[r²SCAN+rVV10] rhombohedral NbSCl in #160: density = 4.57 g/cm³, energy above competing phases = 57 meV/atom, cohesive energy = 5.18 eV/atom
[r²SCAN+rVV10] KNiCl3 in P63/mmc: density = 2.94 g/cm³, energy above competing phases = -12 meV/atom, cohesive energy = 3.56 eV/atom
[r2SCAN] cubic TbPo in #225: density = 9.63 g/cm³, energy above competing phases = 67 meV/atom, states at Fermi level = 0.64 per eV per atom
[rev-vdW-DF2] trigonal HfBr2 (hafnium(II) bromide) in #164: density = 7.78 g/cm³, states at Fermi level = 0.36 per eV per atom
[r2SCAN] hexagonal Sc2TiC3 in #194, spin-unpolarized: density = 4.00 g/cm³, cohesive energy = 6.63 eV/atom, states at Fermi level = 0.07 per eV per atom
[r2SCAN] tetragonal BaP2O6 (barium metaphosphate) in #122: density = 3.77 g/cm³, energy above competing phases = 47 meV/atom, cohesive energy = 5.56 eV/atom; vs measured: BaP2O6 (amorphous): density 3.66 g/cm³ (melt-quenched glass)
[r²SCAN+U] monoclinic Co2Mn3F10 in #12: density = 4.21 g/cm³, energy above competing phases = 11 meV/atom
[r2SCAN] hexagonal K2Pd3As in #194: density = 6.45 g/cm³, energy above competing phases = 140 meV/atom, cohesive energy = 3.01 eV/atom, states at Fermi level = 0.37 per eV per atom
[r²SCAN+rVV10] tetragonal BaHI (barium hydride iodide) in #129: density = 5.16 g/cm³, energy above competing phases = -51 meV/atom, cohesive energy = 3.47 eV/atom; vs measured: density 4.8 g/cm³ (PbClF type, 298 K)
[r²SCAN+rVV10] defect chalcopyrite HgGa2Se4 in I-4: density = 6.10 g/cm³, energy above competing phases = -28 meV/atom, cohesive energy = 3.11 eV/atom; vs measured: density 6.18 g/cm³ (defect chalcopyrite)
[r²SCAN+rVV10] orthorhombic K2Hg3Se4 in #60: density = 6.34 g/cm³, energy above competing phases = -29 meV/atom, cohesive energy = 2.36 eV/atom; vs measured: density 6.42 g/cm³ (orthorhombic, 153 K, X-ray density, X-ray diffraction)
[r²SCAN+rVV10] CsAuICl2 in I4/mmm: density = 5.14 g/cm³, energy above competing phases = 45 meV/atom, cohesive energy = 2.84 eV/atom
[r2SCAN] tetragonal LiV3O4 in #139: density = 5.10 g/cm³, cohesive energy = 5.80 eV/atom
[PBE] layered trirutile LiNbMoO6: density = 4.66 g/cm³, energy above competing phases = 38 meV/atom, cohesive energy = 6.03 eV/atom
[r2SCAN] tetragonal RuRhZnSb in #129: density = 10.86 g/cm³, cohesive energy = 4.22 eV/atom, states at Fermi level = 0.34 per eV per atom
[PBE] orthorhombic CsAuO2 in #63: density = 5.79 g/cm³, energy above competing phases = -160 meV/atom, cohesive energy = 3.32 eV/atom